First-principles data

crystal & symmetry & method & result \\
\hline
Bi3Ge6MoO18 & P3 & a learned potential, harmonic, on a structure that the potential relaxed and DFT didn't & ratio of the lowest phonon gap's upper edge to its lower (1 if there is no gap) by a learned potential 1.02; zero-point energy by a learned potential 70.9 meV per atom; vibrational entropy at 298 K by a learned potential 616 J/(mol K) \\
Nb3Fe5Co3Al & P3m1, #156 & r2SCAN & energy above hull 118 meV/atom; cohesive energy 5.13 eV/atom; states at Fermi level 0.95 per eV per atom; unenhanced Sommerfeld coefficient 26.8 mJ/(mol K²); density 8.05 g/cm³ \\